Calculated properties

Formula & Symmetry & System & Method & Average nearest-neighbor outward relaxation at the defect site [Å] & Maximum atomic displacement in the host lattice [Å] \\
\hline
triclinic PbCuF6 & P-1, no. 2 & neutral vacant Pb site (Va_Pb), 32-atom simulation cell & DFT-PBEsol & 0.237 & 0.303 \\
rhombohedral Al3VZr2 & R-3m, no. 166 & neutral vanadium-on-Al antisite defect, 24-atom simulation cell & DFT-r2SCAN & -0.071 & 0.172 \\